Computed values

hexagonal MnZr2Hf6 in P-62m
functional: DFT-r2SCAN
magnetic moment: 0.00 μB/atom